r²SCAN predicts that TmRuGe [Pnma] has a nearest-neighbour bond length d(Ru–Ge) of 2.51 Å and a nearest-neighbour bond length d(Tm–Ru) of 2.89 Å.
r2SCAN+rVV10 predicts that BiCrS₂ [P2₁/m, no. 11] has a Cr spin moment magnitude (with SOC) of 2.68 μ_B.
r2SCAN+U predicts that Ti₄GeV₂O₁₅ [C2/c, no. 15] has a theoretical direct band gap of 1.85 eV.
r2SCAN+rVV10 gives Rb₃CaPb₂Br₉ [P3̄m1, no. 164] a ΔE(VB1–VB2) of 0.93 eV.